Computed values

- AsBCa3O3 (P6_3/mmc, no. 194), at 300 K: r²SCAN cubic force at classical thermal amplitudes (% of harmonic) 14, percentage contribution of four-phonon processes to the scattering of heat-carrying phonons 11, percentage of κ_lat carried by phonon coherences 9
- RbAu(IO3)4 (C2), at 600 K: r²SCAN cubic force at classical thermal amplitudes (% of harmonic) 23, percentage contribution of four-phonon processes to the scattering of heat-carrying phonons 22, percentage of κ_lat carried by phonon coherences 52
- As4Ca3Cu2Zn2 (P-3m1, no. 164), at 300 K: r²SCAN cubic force at classical thermal amplitudes (% of harmonic) 22, percentage contribution of four-phonon processes to the scattering of heat-carrying phonons 7, percentage of κ_lat carried by phonon coherences 4
- C3Ca2MgO9 (P31c, no. 159), at 300 K: r²SCAN cubic force at classical thermal amplitudes (% of harmonic) 13
- Ca2ZrSnO6 (R3), at 600 K: r²SCAN cubic force at classical thermal amplitudes (% of harmonic) 21, percentage contribution of four-phonon processes to the scattering of heat-carrying phonons 9, percentage of κ_lat carried by phonon coherences 18
- CrNO (C2/m, no. 12), at 600 K: r²SCAN cubic force at classical thermal amplitudes (% of harmonic) 19, percentage contribution of four-phonon processes to the scattering of heat-carrying phonons 5, percentage of κ_lat carried by phonon coherences 3
- La3CuGeSe7 (P63), at 600 K: r2SCAN+rVV10 cubic force at classical thermal amplitudes (% of harmonic) 26, percentage contribution of four-phonon processes to the scattering of heat-carrying phonons 8, percentage of κ_lat carried by phonon coherences 22
- C6FLi3N6O6Sr2 (P6_3/m, no. 176), at 600 K: r²SCAN cubic force at classical thermal amplitudes (% of harmonic) 16, percentage contribution of four-phonon processes to the scattering of heat-carrying phonons 20, percentage of κ_lat carried by phonon coherences 45
- FeO6Si2Zn (C2/c, no. 15), at 300 K: r2SCAN+U cubic force at classical thermal amplitudes (% of harmonic) 14, percentage contribution of four-phonon processes to the scattering of heat-carrying phonons 7, percentage of κ_lat carried by phonon coherences 10
- β-GaNaO2, at 300 K: r²SCAN cubic force at classical thermal amplitudes (% of harmonic) 19, percentage contribution of four-phonon processes to the scattering of heat-carrying phonons 7, percentage of κ_lat carried by phonon coherences 4
- CuZn2GaTe4 (I-42m), at 300 K: r2SCAN+rVV10 cubic force at classical thermal amplitudes (% of harmonic) 21, percentage contribution of four-phonon processes to the scattering of heat-carrying phonons 16, percentage of κ_lat carried by phonon coherences 1
- Y2PdO4 (Pbca), at 300 K: r²SCAN cubic force at classical thermal amplitudes (% of harmonic) 16, percentage contribution of four-phonon processes to the scattering of heat-carrying phonons 8, percentage of κ_lat carried by phonon coherences 6
- LiRaS3Y (Cmcm, no. 63), at 300 K: r²SCAN cubic force at classical thermal amplitudes (% of harmonic) 18, percentage contribution of four-phonon processes to the scattering of heat-carrying phonons 9, percentage of κ_lat carried by phonon coherences 5
- TiAl3 (I4/mmm), at 300 K: r²SCAN cubic force at classical thermal amplitudes (% of harmonic) 13, percentage contribution of four-phonon processes to the scattering of heat-carrying phonons 15
- CsS2V (C2/c, no. 15), at 600 K: r2SCAN+rVV10 cubic force at classical thermal amplitudes (% of harmonic) 27, percentage contribution of four-phonon processes to the scattering of heat-carrying phonons 25, percentage of κ_lat carried by phonon coherences 11
- InS4Sb (P2/m, no. 10), at 300 K: r2SCAN+rVV10 cubic force at classical thermal amplitudes (% of harmonic) 16, percentage contribution of four-phonon processes to the scattering of heat-carrying phonons 5, percentage of κ_lat carried by phonon coherences 2